Within r2SCAN+rVV10, C₁₀H₁₆Ag₂I₄N₄ (space group P1̄) is found to have a computed bandgap of 2.97 eV.
AuInPd (space group R3̄m) was studied in r2SCAN, where its computed bandgap equals 0.00 eV.
In₂Al₂NSb₃ (space group Pmm2) was studied in HSE06, where its computed bandgap equals 0.00 eV.
La2OSe2 (space group Ibam) was studied in r2SCAN, where its computed bandgap equals 1.16 eV.
Cu₂CdMnS₄ (space group I4̄2m) was studied in HSE06, where its computed bandgap equals 0.00 eV.
Within r2SCAN, WPd₅Te (space group P4/mmm) is found to have a computed bandgap of 0.00 eV.
Within HSE06, Ca₂PoF₂ (space group I4/mmm) is found to have a computed bandgap of 1.83 eV.
Cs₂Hg₃S₄ (space group Ibam) was studied in r2SCAN0, where its computed bandgap equals 3.81 eV. Experiment gives it a band gap of 2.81 eV (direct).